Calculated properties

Within HSEsol, Ga1 In31 S16 Se32 (space group Cm) is found to have a mean atomic volume of 32.8 Å³/atom.

Tl3Mo10O30 (space group C2/m) was studied in HSE06, where its calculated band gap equals 0.00 eV.

Within Boltzmann equation in r²SCAN, B2 K2 O1 S4 (space group Pbcn) (temperature: 300) is found to have a r2SCAN BTE mode-averaged phonon linewidth normalized by frequency at 300 K of 10.08 %.

Within r²SCAN+SOC, a Sb-on-Sn substitution ($\mathrm{Sb_{Sn}}$) in In7 Sn2 (space group P$\bar{3}$1m) (1 out of 6) is found to have a density of states within about 0.4 eV of the Fermi energy of 0.466 states/eV per atom.

Within r²SCAN + spin-orbit coupling, electrons in Sn1 Sr1 Zn1 (space group P6$_{3}$/mmc) (remark: The undoped crystal's own electrons and holes change the coefficient by 10 μV/K or more up to 10²¹ per cm³ at 300 K, up to 10²¹ at 600 K and up to 10²¹ at 900 K, and the second set's often at heavier doping and lower temperature too. Those values hang on the overlap, and on giving electrons and holes the same relaxation time. r2SCAN can close a real gap. HSE06 gives these bands no gap) is found to have a Seebeck coefficient at 300 K and a carrier concentration of 1e+18 cm⁻³ of -21 uV/K, a Seebeck coefficient at 300 K and a carrier concentration of 1e+19 cm⁻³ of -22 uV/K, a Seebeck coefficient at 300 K and a carrier concentration of 1e+20 cm⁻³ of -31 uV/K and a Seebeck coefficient at 300 K and a carrier concentration of 1e+21 cm⁻³ of -53 uV/K.

Within r2SCAN, Mg3 Sc2 Zn3 (space group Pm) is found to have a spectral reflectance R(λ) at 450 nm of 52 %, a spectral reflectance R(λ) at 550 nm of 55 %, a spectral reflectance R(λ) at 633 nm of 59 % and a spectral reflectance R(λ) at 650 nm of 60 %.

Nd3 O7 Ta1 (space group Cmcm) was studied in r2SCAN (remark: 4f levels left out), where its ΔE$_{hull}$ equals 7 meV per atom, its density equals 7.53 g/cc and its ΔE$_{f}$ with SOC equals -3.568 eV atom⁻¹.

Fe4 Mo1 Ta1 (space group F$\bar{4}$3m) was studied in r2SCAN, where its Fermi-level density of states equals 0.55 per eV per atom.